We ran BEEF-vdW on Ba4O3 [P-43m] (remark: doubtful: the gap is so narrow that the bands may be inverted) and found that its hole mass (harmonic mean over directions) is 0.456 m_e. When Ni$_{0.42}$W$_{0.35}$B$_{0.15}$P$_{0.08}$ amorphous alloy is calculated with r²SCAN (remark: a learned potential made the glass), the Kubo-Greenwood resistivity at 300 K is 175 μΩ cm. When MgZnS2 [P-4m2] is calculated with r²SCAN, the calculated band gap is 3.23 eV. When tetragonal Ta$_{2}$AuSi [P4/mmm] is calculated with HSE06, the calculated band gap is 0.00 eV. We ran GAM on VO2 [C2/m] and found that its density of states within about 0.4 eV of the Fermi level is 0.512 states/eV per atom, its spin polarisation near the Fermi level is 99.40 % and its largest spin moment on one atom is 1.534 μB. When orthorhombic NaZnSiO3(OH) [P2_12_12_1] is calculated with r²SCAN, the rms displacement along one axis at 298 K (Na) is 0.132 Å, the rms displacement along one axis at 298 K (Zn) is 0.090 Å, the rms displacement along one axis at 298 K (H) is 0.143 Å, the rms displacement along one axis at 298 K (Si) is 0.081 Å and the rms displacement along one axis at 298 K (O) is 0.105 Å. When monoclinic CsAlP$_{2}$Se$_{7}$ [C2] is calculated with r2SCAN+rVV10, the nearest neighbours (P–Se) is 2.18 Å, the nearest neighbours (Al–Se) is 2.55 Å and the nearest neighbours (Cs–Se) is 3.60 Å. When CaZrO3/KNbO3 on CaZrO3(001) is calculated with a dielectric-dependent hybrid with spin–orbit coupling (remark: this method failed a lab check: barrier for electrons), the electron barrier from the first layer into the second is -2.739 eV. We ran r²SCAN on tetragonal CeTcIrSi$_{2}$ [I$\bar{4}$m2] and found that its wavelength (dip in reflectance) is 660 nm and its reflectance (dip in reflectance) is 46 %. When tetragonal Ti$_{5}$SiSb$_{2}$H$_{2}$ [I4/mcm] is calculated with r²SCAN (remark: the magnetic order is undecided), the net magnetic moment is 0.08 μB per atom. We ran r²SCAN on Au2InAlS2Se2 [C2] and found that its formation energy is -0.55 eV per atom. When tetragonal Rb$_{2}$RuBr$_{2}$Cl$_{4}$ [I4/mmm] is calculated with r2SCAN+rVV10, the electron density of states mass is 3.9 m_e, the effective density of conduction states at 300 K is 1.9e+20 per cm³, the distance to the next conduction band of its spin is 0.01 eV, the hole mass is 3.9 m_e, the hole density of states mass is 3.9 m_e and the effective density of valence states at 300 K is 1.9e+20 per cm³.